Computed values

Calculations on La3Ni4Ga2 (space group C2/m) with r²SCAN yield a u_rms(Ga) along a at 298 K of 0.118 Å, a u_rms(Ga) along b at 298 K of 0.087 Å and a u_rms,∥c(Ga, 298 K) of 0.102 Å.
Calculations on Mg2In (space group P-62m) with r²SCAN yield a u_rms,∥c(Mg, 298 K) of 0.135 Å, a 298 K rms displacement ⟨u_⊥c²⟩^(1/2) of magnesium atoms of 0.122 Å, a u_rms,∥c(In, 298 K) of 0.146 Å and a 298 K rms displacement ⟨u_⊥c²⟩^(1/2) of indium atoms of 0.106 Å.